1. RhPt2 (space group P-3m1): DFT (r2SCAN) entropy (298.15 K) 116.88 J/(mol K)
2. beta-SrCN2 (space group R-3m): PET-OMAD-S (machine-learned potential) entropy (298.15 K) 87.28 J/(mol K)
3. CaAg2S2 (space group P-3m1): DFT-PBEsol entropy (298.15 K) 189.50 J/(mol K)
4. Ba3STe2 (space group P-3m1): DFT (r2SCAN) entropy (298.15 K) 281.40 J/(mol K)